Calculated properties

crystal & symmetry & case & theory & remark & energy of defect formation with the Fermi level at the gap centre [eV] \\
\hline
monoclinic Ca3Ge2P4 & P2_1/c & point defect O_P, crystallographic site 4e at (0.0, 0.56, 0.75), synthesis conditions most favoring the defect & r2SCAN with HSE06 band edges & - & 1.74 \\
orthorhombic K3NbSe4 & Pnma & point defect Br_Se, 8d site (0.17, 0.57, 0.95), growth conditions most favorable to the defect & r2SCAN+rVV10 with HSE06 band edges & further charges may be stable & 1.16 \\
monoclinic SrLaMgTaO6 & Pc & point defect Li_Sr, defect formation energy minimized over growth conditions & r2SCAN with HSE06 band edges & - & 0.28 \\
tetragonal MgGa2SnAs4 & I-42m & point defect Sn_Ga, defect formation energy minimized over growth conditions & r2SCAN+rVV10 with HSE06 band edges & - & -0.04 \\
orthorhombic In2TiO5 & Pnma & point defect Ti_In, 4c position, (x, y, z) = (0.17, 0.25, 0.74), growth chemical potentials minimizing the defect's E_form & r2SCAN with HSE06 band edges & further charges may be stable & -0.75 \\
cubic MgIn2S4 & Fd-3m & point defect V_In, defect formation energy minimized over growth conditions & r2SCAN with HSE06 band edges & further charges may be stable & 3.03 \\
tilasite (CaMg(AsO4)F) & - & point defect Si_As, defect formation energy minimized over growth conditions & r2SCAN with HSE06 band edges & further charges may be stable & 0.28 \\
orthorhombic SrB2O4 & Pbcn & point defect Be_B, defect formation energy minimized over growth conditions & r2SCAN with HSE06 band edges & - & 0.95 \\
Bi3(TeO6)(BO3) & P63 & Bi vacancy, in the growth that favours it most & r2SCAN with HSE06 band edges & further charges may be stable & 2.56 \\
emplectite (BiCuS2) & - & point defect Bi_i, defect formation energy minimized over growth conditions & r2SCAN+rVV10 with HSE06 band edges & further charges may be stable & 1.88 \\
monoclinic double perovskite Sr2InNbO6 & - & point defect V_O, crystallographic site 4e at (0.26, 0.73, 0.46), synthesis conditions most favoring the defect & r2SCAN with HSE06 band edges & - & 0.72 \\
β-BaHf(PO4)2 & - & point defect V_O, 2d position, fractional coordinates 1/3, 2/3, 0.06, growth conditions that best promote this defect & r2SCAN with HSE06 band edges & further charges may be stable; The perfect crystal gains by a distortion that a defect or a carrier set off in another calculation, so it is probably unstable at 0 K, and these numbers are for the undistorted form; From another starting structure this defect rearranged the whole cell, so a lower form exists, its energies are upper limits, and its levels may be wrong & 0.89 \\
wurtzite-stannite Cu2ZnGeS4 & Pmn2_1 & point defect V_Cu, defect formation energy minimized over growth conditions & r2SCAN with HSE06 band edges & - & 0.10 \\
monoclinic Ba5SrO6 & C2/m & point defect V_Ba, 4g (0, 0.34, 0), in the defect's most favourable growth limit & r2SCAN with HSE06 band edges & further charges may be stable & 0.19 \\
wurtz-stannite Cu2CdSiSe4 & - & point defect Mg_Cu, defect formation energy minimized over growth conditions & r2SCAN with HSE06 band edges & further charges may be stable & 0.70 \\
tetragonal AgZn2InTe4 & I-42m & point defect Sr_Ag, defect formation energy minimized over growth conditions & r2SCAN+rVV10 with HSE06 band edges & - & 1.86 \\
monoclinic LiAgBi2S4 & P2/m & point defect V_S, 2m site (0.24, 0, 0.75), most favorable growth conditions for the defect & r2SCAN with HSE06 band edges & further charges may be stable & 1.28 \\
cubic RbPaS3 & Pm-3m & point defect Pa_i, defect formation energy minimized over growth conditions & r2SCAN+rVV10 with HSE06 band edges & further charges may be stable & 2.23 \\
Ba3TiS5 & I4/mcm & K on Ba's site, site 8h at 0.16 0.66 0, in the growth that favours it most & r2SCAN+rVV10 with HSE06 band edges & - & -0.19 \\
monoclinic Rb2YScTe4 & P2/m & point defect Mg_Sc, defect formation energy minimized over growth conditions & r2SCAN+rVV10 with HSE06 band edges & - & 0.16 \\
orthorhombic RbAgSe4 & P2_12_12_1 & point defect V_Ag, defect formation energy minimized over growth conditions & r2SCAN+rVV10 with HSE06 band edges & From another starting structure this defect rearranged the whole cell, so a lower form exists, its energies are upper limits, and its levels may be wrong & 0.38 \\
Cd2Sn2AsP3 & C2 & Al on Sn's site, in the growth that favours it most & r2SCAN+rVV10 with HSE06 band edges & - & 0.41 \\
orthorhombic BaCaZnP2 & Cmc2_1 & point defect V_Zn, defect formation energy minimized over growth conditions & r2SCAN+rVV10 with HSE06 band edges & further charges may be stable & 1.26 \\
La2YRhO6 & P21/c & F on O's site, site 4e at 0.15 0.04 0.26, in the growth that favours it most & r2SCAN with HSE06 band edges & - & 1.82 \\
monoclinic IrSb2 & P2_1/c & point defect Sn_Sb, crystallographic site 4e at (0.35, 0.13, 0.62), synthesis conditions most favoring the defect & r2SCAN with HSE06 band edges & - & 0.13 \\
monoclinic SrZn2(AsO4)2 & P2_1/c & point defect Al_Zn, crystallographic site 4e at (0.08, 0.69, 0.05), synthesis conditions most favoring the defect & r2SCAN with HSE06 band edges & - & -0.24 \\
orthorhombic Sr5CaAl2O8F2 & Fmm2 & point defect Cr_Al, defect formation energy minimized over growth conditions & r2SCAN with HSE06 band edges & - & 0.91 \\
Au(SeO3)Cl & P-1 & interstitial O, in equilibrium with the phases into which the crystal would decompose & r2SCAN+rVV10 with HSE06 band edges & further charges may be stable & 2.01 \\
orthorhombic BaSi2O2N2 & Pbcn & point defect F_O, defect formation energy minimized over growth conditions & r2SCAN with HSE06 band edges & further charges may be stable & -0.10 \\
tetragonal In2AlSb3 & I-4m2 & point defect C_Sb, 4f site at (0, 0.5, 0.58), at the chemical potential limit giving the lowest defect formation energy & r2SCAN+rVV10 with HSE06 band edges & - & 2.54 \\
Ba3CaSi2 & Ibam & Si vacancy, in the growth that favours it most & r2SCAN with HSE06 band edges & further charges may be stable & 0.35 \\
cubic BaZrO3 & - & point defect F_O, defect formation energy minimized over growth conditions & r2SCAN with HSE06 band edges & further charges may be stable & -1.37 \\